r²SCAN run on Ba3Sr4IClF12 (P-6) finished: cell volume = 387.9 Å³, number of atoms in the cell = 21
SevenNet-0 (machine-learned potential) run on Sr2BaIn (P4mm) finished: cell volume = 184.1 Å³, number of formula units Z = 1, volume per atom = 46.01 Å³
GGA-PBEsol run on calcite-type ZnCO3 finished: cell volume (hexagonal axes, Z = 6) = 279.4 Å³, volume per atom = 9.313 Å³
r²SCAN run on Zr3Ti2Sb3 (P63/mcm) finished: cell volume (16 atoms) = 332.8 Å³, volume per atom = 20.80 Å³
r2SCAN+rVV10 run on CdTe (Pa-3) finished: cell volume (16 atoms) = 502.9 Å³
r²SCAN run on CaY2Te4 (Pnma) finished: cell volume = 938.0 Å³, number of atoms in the cell = 28
r²SCAN run on ThVB4 (Cmmm) finished: cell volume = 264.7 Å³, number of formula units Z = 4
MACE-MPA-0 (machine-learned potential) run on Li4Mg4AsP3 (P-43m) finished: cell volume (12 atoms) = 221.1 Å³